DFT results

We ran r2SCAN meta-GGA on TiFe4Cu (F-43m) and found that its unit-cell volume is 306.7 Å³ and its number of atoms in the cell is 24.